First-principles data

LuTiO3Br (space group C2/m, No. 12) was studied in r2SCAN, where its Vzz(Lu) equals -26.1 ×10²¹ V/m², its asymmetry parameter η of the Lu EFG tensor equals 0.39, its abs(CQ) for Lu equals 2207 MHz, its highest Lu NQR frequency equals 465 MHz, its Vzz(Ti) equals -3.39 ×10²¹ V/m² and its asymmetry parameter η of the Ti EFG tensor equals 0.82.
The scandium vacancy (VSc) in Ba2ScO3F (space group I4mm, No. 107) was studied in HSE06, where its (1+/3+) charge transition level below the CBM equals 4.49 eV, its (2-/1+) charge transition level above the VBM equals 1.40 eV, its (2-/1+) charge transition level below the CBM equals 3.63 eV, its (3-/2-) charge transition level above the VBM equals 1.64 eV and its (3-/2-) charge transition level below the CBM equals 3.40 eV.
Ba2MgSn6 (space group P-3m1, No. 164) was studied in r2SCAN, where its reflection dip wavelength λ_dip equals 460 nm and its R at the reflectance dip equals 58 %.
Within PET-OMat-S (machine-learned potential), Zr5In2Pb (space group I4/mmm) is found to have a bulk modulus K of 89 GPa.
PNH3F5 (space group P2_1/c, No. 14) was studied in HSE06, where its theoretical lowest direct bandgap equals 10.06 eV and its theoretical SOC-corrected band gap equals 10.06 eV.
Within r2SCAN, the 119Sn Mössbauer spectrum of Mg3Sn(CO3)4 (space group R32) is found to have a Sn Mössbauer isomer shift with respect to CaSnO3 or SnO2 of 4.62 mm/s, a Mössbauer quadrupole splitting of tin of 0.35 mm/s, a Vzz(Sn) of -4.18 ×10²¹ V/m² and an asymmetry parameter η of the Sn EFG tensor of 0.00.
Within r2SCAN+U, CrOF (space group P2_1/c, No. 14) is found to have a B/G ratio of 2.09, a longitudinal speed of sound of 7.62 km/s, a S-wave velocity VS of 4.12 km/s, a vm of 4.60 km/s, a Debye temp. of 627 K and a minimum lattice contribution to the thermal conductivity of 1.9 W/m·K.
Within r2SCAN+rVV10, YPaSe4 (space group C2/m) is found to have an average second-order on-site IFC of Y atoms of 124 N/m, an average second-order on-site IFC of Pa atoms of 240 N/m and an average second-order on-site IFC of Se atoms of 98 N/m.